N12 gives Al$_{2}$In$_{3}$Sb$_{2}$As$_{3}$ (Imm2) (+3% equibiaxial strain in (010)) an average volume per atom of 29.3 Å³/atom.
DFT (PBEsol) gives Pt2CuZn (Pmmm) an average volume per atom of 13.6 Å³/atom.